First-principles data

- tetragonal Mg2Ti3Ag [P4/mmm, no. 123]: r2SCAN+D3(BJ)-ATM (remark: doubtful; another spin order may be lower) total magnetic moment 1.36 μB per formula unit
- PbZr4Se8 [R-3m]: r2SCAN+rVV10 total magnetic moment 0.00 μB per formula unit
- tetragonal Ti2CrN3 [I4/mmm, no. 139]: PBE (remark: other calculations of this phase find no net moment) total magnetic moment 2.06 μB per formula unit
- rhombohedral Mn2NiMoO6 [R3, no. 146]: PBEsol (remark: doubtful) total magnetic moment 7.21 μB per formula unit